First-principles data

B4 Mn2 W1 [Immm] by r²SCAN => total spin moment 4.2 μB per formula unit
Al1 O6 Sc3 [Ia-3] by r²SCAN => total spin moment 0.00 μB per formula unit